Computed values

| Compound | Space group | Functional | Vibrational contribution to the entropy at 50 K [J/(mol K)] | Vibrational contribution to the entropy at 100 K [J/(mol K)] | Vibrational contribution to the entropy at 200 K [J/(mol K)] | Vibrational contribution to the entropy at 298 K [J/(mol K)] | Vibrational contribution to the entropy at 600 K [J/(mol K)] | Vibrational contribution to the entropy at 1000 K [J/(mol K)] |
|---|---|---|---|---|---|---|---|---|
| C<sub>7</sub>H<sub>7</sub>KO<sub>6</sub>S | P-1 | r2SCAN+rVV10 | 35 | 95 | 198 | 284 | 502 | 713 |
| Ba<sub>2</sub>MgZrS<sub>5</sub> | Cmc2<sub>1</sub> | r2SCAN+rVV10 | 33.3 | 99.0 | 211.5 | 290.7 | 440.1 | 553.5 |
| TiFe<sub>4</sub>Si<sub>3</sub> | P4/mmm | r2SCAN meta-GGA | 2.4 | 20.0 | 85.6 | 145.6 | 272.0 | 370.4 |
| Ca<sub>2</sub>ScMoO<sub>6</sub> | P2<sub>1</sub>/c | r2SCAN+U | 7 | 40 | 121 | 192 | 344 | 466 |
| SmPO4 | P21/c | r2SCAN meta-GGA | 6.6 | 26.4 | 68.4 | 104.4 | 185.4 | 255.0 |
| NiGeSe3 | C2/m | r2SCAN+rVV10 | 24.5 | 64.0 | 128.5 | 173.5 | 257.5 | 320.5 |
| FeSb<sub>2</sub>Se<sub>4</sub> | C2/m | r2SCAN+rVV10 | 46.2 | 120.4 | 224.7 | 291.2 | 410.9 | 499.8 |
| Tl2Sc2TeS6 | C2/m | r2SCAN+rVV10 | 68 | 154 | 296 | 395 | 580 | 718 |
| YVO3 | P63cm | r2SCAN+U | 3.5 | 18.0 | 57.0 | 92.5 | 168.5 | 230.0 |
| Ga<sub>4</sub>SnSb<sub>2</sub>Te | I-42m | r2SCAN+rVV10 | 49.6 | 125.6 | 238.4 | 312.8 | 448.8 | 549.6 |
| La<sub>2</sub>MoSiO<sub>8</sub> | P2<sub>1</sub>/c | r2SCAN meta-GGA | 20 | 71 | 169 | 248 | 422 | 566 |
| ZnIn<sub>2</sub>SnAs<sub>4</sub> | I-42m | r2SCAN+rVV10 | 44.0 | 114.4 | 224.0 | 296.8 | 432.8 | 533.6 |
| Ba<sub>3</sub>In<sub>2</sub>As<sub>4</sub> | C2/c | r2SCAN+rVV10 | 68.4 | 169.2 | 306.0 | 391.5 | 545.4 | 659.7 |
| Mg6ZnVO8 | P4/mmm | r2SCAN+U | 3 | 32 | 136 | 243 | 483 | 678 |
| NZP-type SrZr<sub>4</sub>(PO<sub>4</sub>)<sub>6</sub> | - | r2SCAN meta-GGA | 56 | 175 | 416 | 620 | 1088 | 1494 |
| Ca<sub>2</sub>OTe | P4/nmm | r2SCAN meta-GGA | 13.6 | 41.2 | 88.8 | 123.2 | 189.2 | 239.6 |